Simulation summary

Within r2SCAN + SOC, electrons in N2ScY in P4/mmm (remark: The undoped crystal's own electrons and holes change the coefficient by 10 μV/K or more up to 10¹⁸ per cm³ at 600 K and up to 10¹⁹ at 900 K, and the second set's often at heavier doping and lower temperature too. Those values hang on the gap, and on giving electrons and holes the same relaxation time. r2SCAN usually makes a gap too narrow. HSE06 gives these bands a gap of 0.97 eV) is found to have a Seebeck coefficient (1e+18 cm⁻³ doping, 600 K) of -319 uV/K, a Seebeck coefficient (1e+19 cm⁻³ doping, 600 K) of -336 uV/K, a Seebeck coefficient (1e+20 cm⁻³ doping, 600 K) of -160 uV/K and a Seebeck coefficient (1e+21 cm⁻³ doping, 600 K) of -48 uV/K.
Within r2SCAN + SOC, holes in C11b MoSi2 (remark: The undoped crystal's own electrons and holes change the coefficient by 10 μV/K or more up to 10²¹ per cm³ at 300 K, up to 10²¹ at 600 K and up to 10²¹ at 900 K, and the second set's often at heavier doping and lower temperature too. Those values hang on the overlap, and on giving electrons and holes the same relaxation time. HSE06 gives these bands no gap) is found to have a Seebeck coefficient (1e+18 cm⁻³ doping, 600 K) of 0 uV/K, a Seebeck coefficient (1e+19 cm⁻³ doping, 600 K) of 0 uV/K, a Seebeck coefficient (1e+20 cm⁻³ doping, 600 K) of 0 uV/K and a Seebeck coefficient (1e+21 cm⁻³ doping, 600 K) of 4 uV/K.
Within r2SCAN + SOC, holes in β-B3Si is found to have a Seebeck coefficient (1e+18 cm⁻³ doping, 600 K) of 630 uV/K, a Seebeck coefficient (1e+19 cm⁻³ doping, 600 K) of 433 uV/K, a Seebeck coefficient (1e+20 cm⁻³ doping, 600 K) of 250 uV/K and a Seebeck coefficient (1e+21 cm⁻³ doping, 600 K) of 129 uV/K.
Within HSE06 + SOC, holes in In2Te2Se in Cc is found to have a Seebeck coefficient (1e+18 cm⁻³ doping, 600 K) of 557 uV/K, a Seebeck coefficient (1e+19 cm⁻³ doping, 600 K) of 363 uV/K, a Seebeck coefficient (1e+20 cm⁻³ doping, 600 K) of 193 uV/K and a Seebeck coefficient (1e+21 cm⁻³ doping, 600 K) of 68 uV/K.
Within HSE06 + SOC, electrons in monoclinic AlNbO4 in C2/m is found to have a Seebeck coefficient (1e+18 cm⁻³ doping, 600 K) of -699 uV/K, a Seebeck coefficient (1e+19 cm⁻³ doping, 600 K) of -501 uV/K, a Seebeck coefficient (1e+20 cm⁻³ doping, 600 K) of -305 uV/K and a Seebeck coefficient (1e+21 cm⁻³ doping, 600 K) of -127 uV/K.
Electrons in O11Sn4Sr4 in P1 was studied in HSE06 + SOC, where its Seebeck coefficient (1e+18 cm⁻³ doping, 600 K) equals -649 uV/K, its Seebeck coefficient (1e+19 cm⁻³ doping, 600 K) equals -451 uV/K, its Seebeck coefficient (1e+20 cm⁻³ doping, 600 K) equals -263 uV/K and its Seebeck coefficient (1e+21 cm⁻³ doping, 600 K) equals -108 uV/K.
Within r2SCAN + SOC, holes in Ba6O8Zr in Fm-3m is found to have a Seebeck coefficient (1e+18 cm⁻³ doping, 600 K) of 778 uV/K, a Seebeck coefficient (1e+19 cm⁻³ doping, 600 K) of 580 uV/K, a Seebeck coefficient (1e+20 cm⁻³ doping, 600 K) of 384 uV/K and a Seebeck coefficient (1e+21 cm⁻³ doping, 600 K) of 198 uV/K.
Electrons in I4InLiO12 in P-1 was studied in HSE06 + SOC, where its Seebeck coefficient (1e+18 cm⁻³ doping, 600 K) equals -658 uV/K, its Seebeck coefficient (1e+19 cm⁻³ doping, 600 K) equals -460 uV/K, its Seebeck coefficient (1e+20 cm⁻³ doping, 600 K) equals -265 uV/K and its Seebeck coefficient (1e+21 cm⁻³ doping, 600 K) equals -95 uV/K.
Within HSE06 + SOC, electrons in Ge2Li7 in Cmmm is found to have a Seebeck coefficient (1e+18 cm⁻³ doping, 600 K) of -6 uV/K, a Seebeck coefficient (1e+19 cm⁻³ doping, 600 K) of -6 uV/K, a Seebeck coefficient (1e+20 cm⁻³ doping, 600 K) of -5 uV/K and a Seebeck coefficient (1e+21 cm⁻³ doping, 600 K) of -1 uV/K.
Within r2SCAN + SOC, electrons in Cl6Cs2Pb in Fm-3m is found to have a Seebeck coefficient (1e+18 cm⁻³ doping, 600 K) of -493 uV/K, a Seebeck coefficient (1e+19 cm⁻³ doping, 600 K) of -298 uV/K and a Seebeck coefficient (1e+20 cm⁻³ doping, 600 K) of -126 uV/K.
Within r2SCAN + SOC, holes in CdMg2O3 in Cc is found to have a Seebeck coefficient (1e+18 cm⁻³ doping, 600 K) of 811 uV/K, a Seebeck coefficient (1e+19 cm⁻³ doping, 600 K) of 612 uV/K, a Seebeck coefficient (1e+20 cm⁻³ doping, 600 K) of 414 uV/K and a Seebeck coefficient (1e+21 cm⁻³ doping, 600 K) of 219 uV/K.
Electrons in AlSiTe3 in P-31m was studied in r2SCAN + SOC, where its Seebeck coefficient (1e+18 cm⁻³ doping, 600 K) equals -610 uV/K, its Seebeck coefficient (1e+19 cm⁻³ doping, 600 K) equals -413 uV/K, its Seebeck coefficient (1e+20 cm⁻³ doping, 600 K) equals -226 uV/K and its Seebeck coefficient (1e+21 cm⁻³ doping, 600 K) equals -85 uV/K.
Within HSE06 + SOC, electrons in BaO3Pb in Imma is found to have a Seebeck coefficient (1e+18 cm⁻³ doping, 600 K) of -298 uV/K, a Seebeck coefficient (1e+19 cm⁻³ doping, 600 K) of -245 uV/K and a Seebeck coefficient (1e+20 cm⁻³ doping, 600 K) of -88 uV/K.
Within r2SCAN + SOC, holes in CaO6TiW in P-31c is found to have a Seebeck coefficient (1e+18 cm⁻³ doping, 600 K) of 813 uV/K, a Seebeck coefficient (1e+19 cm⁻³ doping, 600 K) of 615 uV/K, a Seebeck coefficient (1e+20 cm⁻³ doping, 600 K) of 416 uV/K and a Seebeck coefficient (1e+21 cm⁻³ doping, 600 K) of 220 uV/K.
Within HSE06 + SOC, holes in InPb8Rb5 in R-3m is found to have a Seebeck coefficient (1e+18 cm⁻³ doping, 600 K) of 144 uV/K, a Seebeck coefficient (1e+19 cm⁻³ doping, 600 K) of 435 uV/K, a Seebeck coefficient (1e+20 cm⁻³ doping, 600 K) of 261 uV/K and a Seebeck coefficient (1e+21 cm⁻³ doping, 600 K) of 58 uV/K.
Electrons in BaO2Sr in R-3m was studied in r2SCAN + SOC, where its Seebeck coefficient (1e+18 cm⁻³ doping, 600 K) equals -609 uV/K, its Seebeck coefficient (1e+19 cm⁻³ doping, 600 K) equals -412 uV/K, its Seebeck coefficient (1e+20 cm⁻³ doping, 600 K) equals -220 uV/K and its Seebeck coefficient (1e+21 cm⁻³ doping, 600 K) equals -72 uV/K.
Holes in Ruddlesden-Popper O4Sr2Ti in I4/mmm was studied in HSE06 + SOC, where its Seebeck coefficient (1e+18 cm⁻³ doping, 600 K) equals 774 uV/K, its Seebeck coefficient (1e+19 cm⁻³ doping, 600 K) equals 576 uV/K, its Seebeck coefficient (1e+20 cm⁻³ doping, 600 K) equals 380 uV/K and its Seebeck coefficient (1e+21 cm⁻³ doping, 600 K) equals 200 uV/K.
Holes in BaNb2O3(AsO4)2 in R-3m was studied in r2SCAN + SOC, where its Seebeck coefficient (1e+18 cm⁻³ doping, 600 K) equals 810 uV/K, its Seebeck coefficient (1e+19 cm⁻³ doping, 600 K) equals 612 uV/K, its Seebeck coefficient (1e+20 cm⁻³ doping, 600 K) equals 414 uV/K and its Seebeck coefficient (1e+21 cm⁻³ doping, 600 K) equals 213 uV/K.
Electrons in Sr2ZnGe2OS6 in P-421m was studied in r2SCAN + SOC, where its Seebeck coefficient (1e+18 cm⁻³ doping, 600 K) equals -454 uV/K, its Seebeck coefficient (1e+19 cm⁻³ doping, 600 K) equals -265 uV/K, its Seebeck coefficient (1e+20 cm⁻³ doping, 600 K) equals -131 uV/K and its Seebeck coefficient (1e+21 cm⁻³ doping, 600 K) equals -50 uV/K.
Electrons in BaCa2O9Si3 in P-1 was studied in r2SCAN + SOC, where its Seebeck coefficient (1e+18 cm⁻³ doping, 600 K) equals -482 uV/K, its Seebeck coefficient (1e+19 cm⁻³ doping, 600 K) equals -287 uV/K and its Seebeck coefficient (1e+20 cm⁻³ doping, 600 K) equals -116 uV/K.
Within r2SCAN + SOC, holes in Bi2O2(TeO3) in Aem2 is found to have a Seebeck coefficient (1e+18 cm⁻³ doping, 600 K) of 652 uV/K, a Seebeck coefficient (1e+19 cm⁻³ doping, 600 K) of 454 uV/K, a Seebeck coefficient (1e+20 cm⁻³ doping, 600 K) of 258 uV/K and a Seebeck coefficient (1e+21 cm⁻³ doping, 600 K) of 78 uV/K.
Electrons in CuLa3S7Si in P63 was studied in HSE06 + SOC, where its Seebeck coefficient (1e+18 cm⁻³ doping, 600 K) equals -603 uV/K, its Seebeck coefficient (1e+19 cm⁻³ doping, 600 K) equals -405 uV/K, its Seebeck coefficient (1e+20 cm⁻³ doping, 600 K) equals -209 uV/K and its Seebeck coefficient (1e+21 cm⁻³ doping, 600 K) equals -37 uV/K.
Electrons in DyP in Fm-3m was studied in r2SCAN + SOC (remark: The undoped crystal's own electrons and holes change the coefficient by 10 μV/K or more up to 10²⁰ per cm³ at 300 K, up to 10²⁰ at 600 K and up to 10²¹ at 900 K, and the second set's often at heavier doping and lower temperature too. Those values hang on the overlap, and on giving electrons and holes the same relaxation time. r2SCAN can close a real gap. In the DFT code and without spin-orbit coupling, HSE06 gives these bands no gap), where its Seebeck coefficient (1e+18 cm⁻³ doping, 600 K) equals -9 uV/K, its Seebeck coefficient (1e+19 cm⁻³ doping, 600 K) equals -9 uV/K, its Seebeck coefficient (1e+20 cm⁻³ doping, 600 K) equals -11 uV/K and its Seebeck coefficient (1e+21 cm⁻³ doping, 600 K) equals -27 uV/K.
Electrons in CuPSr in P63/mmc was studied in r2SCAN + SOC (remark: The undoped crystal's own electrons and holes change the coefficient by 10 μV/K or more up to 10²⁰ per cm³ at 300 K, up to 10²⁰ at 600 K and up to 10²¹ at 900 K, and the second set's often at heavier doping and lower temperature too. Those values, of which some even have their sign reversed, hang on the overlap, and on giving electrons and holes the same relaxation time. r2SCAN can close a real gap. HSE06 gives these bands a gap of 0.35 eV), where its Seebeck coefficient (1e+18 cm⁻³ doping, 600 K) equals 13 uV/K, its Seebeck coefficient (1e+20 cm⁻³ doping, 600 K) equals -34 uV/K and its Seebeck coefficient (1e+21 cm⁻³ doping, 600 K) equals -83 uV/K.
Within HSE06 + SOC, electrons in Ag2HgSeSiTe3 in Cm is found to have a Seebeck coefficient (1e+18 cm⁻³ doping, 600 K) of -438 uV/K, a Seebeck coefficient (1e+19 cm⁻³ doping, 600 K) of -258 uV/K and a Seebeck coefficient (1e+20 cm⁻³ doping, 600 K) of -132 uV/K.
Within r2SCAN + SOC, holes in MgTiNi2Sb2 in I-42d (remark: The undoped crystal's own electrons and holes change the coefficient by 10 μV/K or more up to 10¹⁹ per cm³ at 600 K and up to 10²⁰ at 900 K, and the second set's often at heavier doping and lower temperature too. Those values hang on the gap, and on giving electrons and holes the same relaxation time. HSE06 gives these bands a gap of 0.54 eV) is found to have a Seebeck coefficient (1e+18 cm⁻³ doping, 600 K) of 175 uV/K, a Seebeck coefficient (1e+19 cm⁻³ doping, 600 K) of 418 uV/K, a Seebeck coefficient (1e+20 cm⁻³ doping, 600 K) of 274 uV/K and a Seebeck coefficient (1e+21 cm⁻³ doping, 600 K) of 126 uV/K.
Holes in glaserite-type K3NaO8Se2 was studied in HSE06 + SOC (remark: The holes are so heavy that they may hop rather than move in bands, which the calculation assumes), where its Seebeck coefficient (1e+18 cm⁻³ doping, 600 K) equals 874 uV/K, its Seebeck coefficient (1e+19 cm⁻³ doping, 600 K) equals 675 uV/K, its Seebeck coefficient (1e+20 cm⁻³ doping, 600 K) equals 477 uV/K and its Seebeck coefficient (1e+21 cm⁻³ doping, 600 K) equals 279 uV/K.
Within HSE06 + SOC, holes in ZnIn2Te4 in I-4 is found to have a Seebeck coefficient (1e+18 cm⁻³ doping, 600 K) of 558 uV/K, a Seebeck coefficient (1e+19 cm⁻³ doping, 600 K) of 363 uV/K, a Seebeck coefficient (1e+20 cm⁻³ doping, 600 K) of 184 uV/K and a Seebeck coefficient (1e+21 cm⁻³ doping, 600 K) of 63 uV/K.
Within HSE06 + SOC, electrons in Ba2HfS2Se2 in I4/mmm is found to have a Seebeck coefficient (1e+18 cm⁻³ doping, 600 K) of -505 uV/K, a Seebeck coefficient (1e+19 cm⁻³ doping, 600 K) of -307 uV/K and a Seebeck coefficient (1e+20 cm⁻³ doping, 600 K) of -115 uV/K.
Electrons in α-Cl4Th was studied in r2SCAN + SOC (remark: The electrons are so heavy that they may hop rather than move in bands, which the calculation assumes), where its Seebeck coefficient (1e+18 cm⁻³ doping, 600 K) equals -888 uV/K, its Seebeck coefficient (1e+19 cm⁻³ doping, 600 K) equals -690 uV/K, its Seebeck coefficient (1e+20 cm⁻³ doping, 600 K) equals -491 uV/K and its Seebeck coefficient (1e+21 cm⁻³ doping, 600 K) equals -293 uV/K.
Holes in F2NaNbO2 in P21/c was studied in r2SCAN + SOC (remark: The holes are so heavy that they may hop rather than move in bands, which the calculation assumes), where its Seebeck coefficient (1e+18 cm⁻³ doping, 600 K) equals 824 uV/K, its Seebeck coefficient (1e+19 cm⁻³ doping, 600 K) equals 626 uV/K, its Seebeck coefficient (1e+20 cm⁻³ doping, 600 K) equals 427 uV/K and its Seebeck coefficient (1e+21 cm⁻³ doping, 600 K) equals 226 uV/K.
Holes in In2S3 in I41/amd was studied in r2SCAN + SOC, where its Seebeck coefficient (1e+18 cm⁻³ doping, 600 K) equals 681 uV/K, its Seebeck coefficient (1e+19 cm⁻³ doping, 600 K) equals 482 uV/K, its Seebeck coefficient (1e+20 cm⁻³ doping, 600 K) equals 284 uV/K and its Seebeck coefficient (1e+21 cm⁻³ doping, 600 K) equals 90 uV/K.